r2SCAN meta-GGA gives Mg4HgS5 (space group I-4) a volume of the unit cell of 465.4 Å³ and a number of formula units Z of 2.

r2SCAN meta-GGA gives Mg2AgGaAl (space group P2_1/m) a volume of the unit cell of 189.2 Å³, a number of formula units Z of 2 and a volume per atom of 18.92 Å³.

PET-OMat-S (machine-learned potential) predicts that ScZrSnC (space group P-3m1) has a volume of the unit cell (Z = 2) of 146.3 Å³.

r2SCAN meta-GGA predicts that MgZn3O4 (space group Pm-3m) has a volume of the unit cell of 76.99 Å³ and a number of formula units Z of 1.

r2SCAN meta-GGA predicts that Sr3Ga2O6 (space group I4/mmm) has a volume of the unit cell of 299.0 Å³ and a number of atoms in the cell of 22.

r2SCAN meta-GGA gives TaNb5C6 (space group Amm2) a volume of the unit cell (Z = 2) of 278.1 Å³.

r2SCAN meta-GGA gives lithium tetrahydridoberyllate (space group I4_1/a) a volume of the unit cell of 1151 Å³ and a number of formula units Z of 16.

rVV10+U predicts that ErPtSb (space group F-43m) has a volume of the unit cell (Z = 4) of 291.8 Å³.